r2SCAN predicts that Ni5GaB (P4/mmm) has a bare intraband plasma frequency ħω_p of 4.25 eV, a smallest eigenvalue of the unscreened plasma frequency tensor of 4.07 eV, a position of the lowest plasmon resonance of 17.55 eV, a plasmonic quality factor −ε_1/ε_2 at 633 nm of 0.27, a solar absorptance α_s (opaque) of 37 % and a T_lum (film thickness 10 nm) of 18 %.

r2SCAN+rVV10 shifted to the HSE06 gap gives K2Eu2BiSb (P4mm) a refractive index perpendicular to the c axis at 589 nm of 2.17 and a RI at 589 nm (along c) of 2.46.

HSE06 + spin-orbit coupling gives p-type carriers in CeHf3O8 (P1) a largest ratio of power factor to scattering time at 300 K of 9.6 ×10¹⁰ W/(m K² s), a largest ratio of power factor to scattering time at 600 K of 24 ×10¹⁰ W/(m K² s) and a largest ratio of power factor to scattering time at 900 K of 31 ×10¹⁰ W/(m K² s).

r2SCAN+U predicts that RbKCoO3 (P21/m) has an E_form of -1.4 eV/atom.

r2SCAN predicts that Li2CdZrSe4 (P2/m) has an E(VB) − E(VB−1) of 0.23 eV.

HSE06 gives Y3Ag2Al (C2/m) a computed band-gap energy of 0.0 eV.

r2SCAN+rVV10 gives Ni4Bi3 (Cmcm) a volumetric mass density of 11.83 g/cm^3, a signed distance to the hull of all other phases (positive above) of 93 meV/atom, an E_coh of 3.81 eV/atom and an electronic DOS g(E_F) of 0.63 per eV per atom.

HSE06 gives NaCaBe2(BO3)2F (Cc) a computed band-gap energy of 7.0 eV.